DFT results

Calculations on ZrPdNiSn (F-43m, #216) with DFT (r2SCAN) yield a unit cell volume (Z = 4) of 267.8 Å³.

Calculations on SiTeS (C2/m) with r2SCAN+rVV10 yield a unit cell volume of 358.2 Å³ and a number of formula units Z of 4.

Calculations on CuZn2GaS4 (I-4, #82) with DFT (PBEsol) yield a unit cell volume of 299.7 Å³ and a number of formula units Z of 2.

Calculations on LiCu3SSe (P3m1, #156) with DFT (PBEsol) yield a unit cell volume of 118.0 Å³ and a number of atoms in the cell of 6.

Calculations on MnPt4 (I4/m, #87) with DFT (r2SCAN) yield a unit cell volume (Z = 2) of 151.2 Å³.

Calculations on AgLaZnIn2 (I-4m2) with PET-MAD-S 1.6 (machine-learned potential) yield a unit cell volume of 233.6 Å³, a number of atoms in the cell of 10 and a volume per atom of 23.36 Å³.

Calculations on Bi31RuO48 (R3, #146) with DFT (r2SCAN) yield a unit cell volume (hexagonal axes, 240 atoms) of 4255 Å³.

Calculations on TiFePt2 (Fmmm, #69) with hybrid DFT (HSE06) yield a unit cell volume (16 atoms) of 233.3 Å³ and a volume per atom of 14.58 Å³.

With r2SCAN+D3(BJ), we obtain for Sn2Se3Te (Pm, #6) a unit cell volume of 167.6 Å³ and a number of formula units Z of 1.

With DFT (PBE), we obtain for Nb2V2MnC3 (P63/mmc) a unit cell volume (16 atoms) of 191.4 Å³.

With DFT (PBEsol), we obtain for TaW3B4 (Pmm2) a unit cell volume (Z = 1) of 83.60 Å³.

Calculations on antimony nitride (SbN) (P2_13, #198) with r2SCAN+rVV10 yield a unit cell volume (8 atoms) of 139.0 Å³ and a volume per atom of 17.37 Å³.

With r2SCAN+rVV10, we obtain for Pb3S2Te (I4/mmm, #139) a unit cell volume of 348.8 Å³, a number of atoms in the cell of 12 and a volume per atom of 29.07 Å³.

With DFT (PBEsol), we obtain for Rb2Be8AsP5 (P2/m, #10) a unit cell volume (16 atoms) of 259.8 Å³.

Calculations on Ti2AgIn (P4mm, #99) with DFT-LDA yield a unit cell volume of 67.92 Å³, a number of formula units Z of 1 and a volume per atom of 16.98 Å³.

Calculations on Ag6SnSO8 (I4_1/amd, #141) with DFT (PBEsol) yield a unit cell volume (64 atoms) of 902.3 Å³ and a volume per atom of 14.10 Å³.

With DFT (PBEsol), we obtain for antiperovskite Cr3PtN a unit cell volume of 54.36 Å³ and a number of formula units Z of 1.

With DFT (r2SCAN), we obtain for YAu2Cd (Fm-3m, #225) a unit cell volume of 332.5 Å³ and a number of formula units Z of 4.

Calculations on Sc6Co2NiPt3 (I4mm) with DFT (r2SCAN) (remark: doubtful) yield a unit cell volume of 401.7 Å³ and a number of formula units Z of 2.

Calculations on half-Heusler YNiSb with DFT-LDA yield a unit cell volume of 240.5 Å³, a number of formula units Z of 4 and a volume per atom of 20.04 Å³.

Calculations on NiPdIn4 (P4/mmm, #123) with DFT (PBEsol) yield a unit cell volume (Z = 1) of 121.9 Å³.

Calculations on ScHfSnN (P-6m2, #187) with DFT (PBEsol) yield a unit cell volume of 130.6 Å³ and a number of formula units Z of 2.

With DFT (PBEsol), we obtain for SnGeSeTe (P4mm, #99) a unit cell volume of 107.8 Å³ and a number of atoms in the cell of 4.

Calculations on Pt2GeSi (Pmc21) with rev-vdW-DF2 yield a unit cell volume (8 atoms) of 129.8 Å³ and a volume per atom of 16.23 Å³.